{"formula": "Ac2Co3O9", "sg": "I23", "xc": "HSE", "calculated minimum direct band gap [eV]": 2.01}
{"formula": "TaAm₃LiO₆", "sg": "R3̄c, #167", "xc": "HSE", "calculated minimum direct band gap [eV]": 1.45}
{"formula": "AuCuF₆", "sg": "P2₁/c, #14", "xc": "HSE", "calculated minimum direct band gap [eV]": 1.41, "calculated electronic band gap Eg with SOC included [eV]": 1.10}
{"formula": "ZnSr₂S₃", "sg": "Pnma, #62", "xc": "HSE", "calculated minimum direct band gap [eV]": 3.37}